{"formula": "BaRuO4F", "sg": "P-1", "case": "(001) surface, ending in 2 O over Ru", "xc": "r²SCAN", "surface energy [J/m²]": 0.26}
{"formula": "Mn(SO4)2", "sg": "C2/m", "xc": "r²SCAN+U+rVV10", "highest phonon frequency [cm-1]": 1381, "highest longitudinal phonon frequency at gamma [cm-1]": 1380}
{"formula": "LaRuZn2", "sg": "P21/m, No. 11", "xc": "r²SCAN", "mean Bader charge (La) [e]": 1.27, "mean Bader charge (Ru) [e]": -0.95, "mean Bader charge (Zn) [e]": -0.16}
{"formula": "CsK2Au3Bi2", "sg": "R-3m", "xc": "r²SCAN+rVV10", "electron density of states mass [m_e]": 0.24, "effective density of conduction states at 300 K [per cm³]": 3e+18, "distance to the next conduction band [eV]": 0.77, "hole mass [m_e]": 0.35, "hole density of states mass [m_e]": 2.1, "effective density of valence states at 300 K [per cm³]": 7.6e+19}
{"formula": "SrZrGeO5", "sg": "C2/c", "case": "holes", "xc": "r²SCAN+SOC", "highest power factor over relaxation time (300 K) [×10¹⁰ W/(m K² s)]": 33, "highest power factor over relaxation time (600 K) [×10¹⁰ W/(m K² s)]": 39, "highest power factor over relaxation time (900 K) [×10¹⁰ W/(m K² s)]": 39}
{"formula": "VNb2", "sg": "I4/mmm", "case": "on the lattice of VMo2", "xc": "optB88-vdW", "density of states within about 0.2 eV of the Fermi level [states/eV per atom]": 1.407, "mean Fermi velocity [10⁵ m/s]": 4.314}
{"formula": "Al3Sb/a-HfO2 interface", "xc": "r²SCAN with HSE06 band edges", "remark": "a learned potential made the glass; doubtful", "hole barrier [eV]": 4.396}
{"formula": "BaAu3Ga2", "sg": "P6/mmm", "xc": "HSE06", "lowest optical phonon at the zone centre (negative if imaginary) [cm⁻¹]": 44.38}
{"formula": "BaPtAs2", "sg": "Cmcm, No. 63", "xc": "r²SCAN", "electrons per atom (filled shells, As 4p)": 3.8, "band centre from the Fermi level (filled shells, As 4p) [eV]": -3.33}
{"formula": "HfZrSbAs", "sg": "P-6m2", "xc": "r²SCAN", "remark": "metallic, and in good metals electrons carry most of the heat", "bulk over shear modulus": 1.82, "longitudinal sound speed [km/s]": 4.80, "transverse sound speed [km/s]": 2.70, "mean sound speed [km/s]": 3.01, "Debye temperature [K]": 319, "minimum lattice thermal conductivity [W/(m K)]": 0.72}
{"formula": "amorphous Si65Ba26Al9 oxynitride with 65% N", "xc": "r²SCAN with HSE06's shift", "remark": "a learned potential made the glass", "theoretical Tauc gap [eV]": 4.130, "refractive index at 633 nm": 1.893}
{"formula": "BaUBr6", "sg": "Cc, No. 9", "xc": "r²SCAN+rVV10 shifted to the HSE06 gap", "refractive index at long wavelengths": 1.79, "electronic permittivity": 3.20, "refractive index at 589 nm": 1.82, "birefringence at long wavelengths": 0.039, "birefringence at 589 nm": 0.045, "Abbe number": 31}
{"formula": "C4H4CoN2O6V2", "sg": "C2/c, No. 15", "xc": "r²SCAN+rVV10", "quadrupole coupling size (V) [MHz]": 5.79, "highest NQR line (V) [MHz]": 1.22, "field gradient Vzz (N) [×10²¹ V/m²]": -7.26, "field gradient's asymmetry (N)": 0.24, "quadrupole coupling size (N) [MHz]": 3.59, "highest NQR line (N) [MHz]": 2.90}
{"formula": "K5AgO2Se", "sg": "P4/mmm", "xc": "r²SCAN+rVV10", "electron density of states mass [m_e]": 1.9, "effective density of conduction states at 300 K [per cm³]": 6.8e+19, "distance to the next conduction band [eV]": 1.76, "hole mass [m_e]": 3.3, "hole density of states mass [m_e]": 6.6, "effective density of valence states at 300 K [per cm³]": 4.3e+20}
{"formula": "Mg2MoO4(SeO3)", "sg": "P21, No. 4", "case": "temperature: 300 K", "xc": "r²SCAN", "lattice thermal conductivity (a) [W/(m K)]": 2.3, "lattice thermal conductivity (b) [W/(m K)]": 1.9, "lattice thermal conductivity (c) [W/(m K)]": 2.0}
{"formula": "ordered HgTe0.2S0.8", "sg": "P3m1, No. 156", "xc": "r²SCAN+rVV10", "theoretical band gap with spin-orbit coupling [eV]": 0.00}
{"formula": "NaAmIrH6", "sg": "F-43m, No. 216", "xc": "HSE06", "theoretical band gap [eV]": 1.22}
{"formula": "terbium monotelluride", "sg": "Fm-3m, No. 225", "case": "+1% (110) biaxial strain", "xc": "PBEsol", "remark": "doubtful: the cells may be in different spin or electronic states, so their differences needn't come from the stated change", "density of states within about 0.2 eV of the Fermi level [states/eV per atom]": 3.969, "mean Fermi velocity [10⁵ m/s]": 0.795, "spin polarisation near the Fermi level [%]": -90.14, "largest spin moment on one atom [μB]": 5.505, "energy relative to the unstrained cell [meV/atom]": -7.419}
{"formula": "Mg4IrPtGe2", "sg": "P-6m2", "xc": "r²SCAN", "plasma frequency [eV]": 4.42, "rms Fermi velocity [×10⁵ m/s]": 8.95, "resistivity times mean free path [×10⁻¹⁶ Ω m²]": 23.3, "lowest plasma frequency [eV]": 0.67, "highest plasma frequency [eV]": 5.39, "resistivity times mean free path along best axis [×10⁻¹⁶ Ω m²]": 15.7}
{"formula": "Tl2PdBrCl3", "sg": "Amm2, No. 38", "xc": "r²SCAN+rVV10", "hole mass (along a) [m_e]": 0.44, "hole mass (along b) [m_e]": 0.59, "hole mass (along c) [m_e]": 0.80}
{"formula": "GdAt3", "sg": "R-3, No. 148", "xc": "r²SCAN+rVV10", "sizes of spin moments (with spin-orbit coupling, Gd) [μB]": 7.00}
{"formula": "Au2Zn3Sn2", "sg": "P63/mmc, No. 194", "xc": "r²SCAN", "mean Bader basin volume (Au) [Å³]": 23.6, "mean Bader basin volume (Zn) [Å³]": 15.1, "mean Bader basin volume (Sn) [Å³]": 22.9}
{"formula": "LiSr3RuO6", "sg": "R-3c", "xc": "HSE06", "theoretical least direct gap [eV]": 2.93}
{"formula": "Sr3CoScO6", "sg": "R-3c, No. 167", "case": "temperature: 300 K", "xc": "r²SCAN+U", "frequency below which heat is carried (50%) [cm-1]": 93, "frequency below which heat is carried (90%) [cm-1]": 321}
{"formula": "AgMg2InTe4", "sg": "I-42m, No. 121", "xc": "full matrix elements in PBEsol, on HSE06's bands", "electron mobility from full matrix elements [cm²/(V s)]": 720}
{"formula": "β-silicon nitride", "case": "ε_[0001] = -1.6%, uniaxial", "xc": "GFN1-xTB (tight binding)", "hole mass (harmonic mean over directions) [m_e]": 1.743, "energy relative to the unstrained cell [meV/atom]": 3.015, "uniaxial stress, positive in tension [GPa]": -5.351}
{"formula": "ordered Hf0.75Ti0.25N", "sg": "Pm-3m, No. 221", "case": "neutral v_N center, nitrogen-rich environment, lattice site 3d at (x, y, z) = (0.5, 0, 0)", "xc": "r²SCAN", "unrelaxed formation energy [eV]": 3.45, "change of net moment [μB]": 0.0}
{"formula": "amorphous Sr20Ti20O60", "case": "Cu_i center", "xc": "HSE06", "remark": "this method missed its lab check; a learned potential made the glass; only 3 of 6 sites gave a value; often inside a band", "standard deviation over sites of the vertical level above valence band (charge +2 to +3) [eV]": 0.16}
{"formula": "CsKSiSe3", "sg": "C2/m, No. 12", "xc": "r²SCAN+rVV10", "energy above hull [meV/atom]": 1, "cohesive energy [eV/atom]": 3.60, "density [g/cm³]": 3.66}
{"formula": "Rb2SeF6", "sg": "P-3m1, No. 164", "xc": "r²SCAN", "formation energy [eV per atom]": -2.39}
{"formula": "Sc2Pt4GaSi3", "sg": "P-4m2, No. 115", "xc": "r²SCAN", "interband ε2 (3 eV)": 14, "interband ε2 (5 eV)": 7.6}
{"formula": "B3N3I2", "sg": "Cm, No. 8", "xc": "r²SCAN+rVV10", "density [g/cm³]": 3.91, "cohesive energy [eV/atom]": 5.54}